formula; space group; theory; remark; result
HfZrTaN₃; P2₁/m, #11; GGA-PBE; -; "volume of the unit cell 138.0 Å³; number of formula units Z 2"
Ta₂VC₃; P3̄m1, #164; GGA-PBE; -; "volume of the unit cell (Z = 1) 63.24 Å³; volume per atom 10.54 Å³"
YMg₄Ag₂; P4₂/mnm, #136; r²SCAN; -; volume of the unit cell (14 atoms) 306.9 Å³
Ba₂CuP₂O₈; C2/m, #12; GGA-PBEsol; not the ground state; "volume of the unit cell 409.7 Å³; number of atoms in the cell 26"
Ag₅AsSe₄Cl₂; Amm2, #38; r2SCAN+rVV10; -; "volume of the unit cell 563.3 Å³; number of atoms in the cell 24"
Cs3KLi2P2; Pm; AM05; -; volume of the unit cell (8 atoms) 267.9 Å³
AgAl3; Pm-3m; GGA-PBEsol; -; "volume of the unit cell 65.63 Å³; number of atoms in the cell 4; volume per atom 16.41 Å³"
ZnCN₂; I4̄2d, #122; r²SCAN; -; volume of the unit cell (32 atoms) 417.6 Å³
Ag₃Sn₄; R3̄m, #166; r²SCAN; -; "volume of the unit cell (hexagonal axes) 506.3 Å³; number of atoms in the cell 21; volume per atom 24.11 Å³"
CaTaNO₂; I4/mcm, #140; r²SCAN; -; "volume of the unit cell 244.1 Å³; number of atoms in the cell 20"
YZnNpO₆; P3̄1c, #163; r²SCAN; -; volume of the unit cell (18 atoms) 239.8 Å³
LaHfRh₂; P4/mmm, #123; r2SCAN+SOC; -; volume of the unit cell (4 atoms) 79.18 Å³
Cu₂TeSe; P3m1, #156; GGA-PBE; -; volume of the unit cell (12 atoms) 271.8 Å³
ScSnF₇; P2₁/c, #14; r²SCAN; -; volume of the unit cell (36 atoms) 469.1 Å³
C₂Si₃; R3̄m, #166; r²SCAN; -; "volume of the unit cell (hexagonal axes) 347.1 Å³; number of formula units Z 6"
NbW; Pm3̄m, #221; PET-OMAD-S (machine-learned potential); -; "volume of the unit cell (2 atoms) 33.06 Å³; volume per atom 16.53 Å³"
MgIn₂SnN₄; Pmm2, #25; PET-MAD-S 1.6 (machine-learned potential); -; "volume of the unit cell 112.7 Å³; number of atoms in the cell 8"
AgHg2GaS4; Pmn21; SevenNet-l3i5 (machine-learned potential); -; volume of the unit cell (Z = 2) 394.1 Å³
Na₂CrSe₂; Ibam, #72; r2SCAN+rVV10; -; volume of the unit cell (Z = 4) 472.8 Å³
GaAlP2; Pmc21; r²SCAN; -; "volume of the unit cell 163.4 Å³; number of formula units Z 2"
MgNb₂N₂; P3̄m1, #164; vdW-DF-cx; -; "volume of the unit cell 60.40 Å³; number of formula units Z 1"
Rb₃TlCl₄; P4/mmm, #123; r2SCAN+rVV10; -; "volume of the unit cell (8 atoms) 230.2 Å³; volume per atom 28.78 Å³"
YHfB₄; P6/mmm, #191; r²SCAN; -; "volume of the unit cell 65.46 Å³; number of atoms in the cell 6; volume per atom 10.91 Å³"
ZrS2; Pa-3; DFT-LDA; -; volume of the unit cell (Z = 4) 241.7 Å³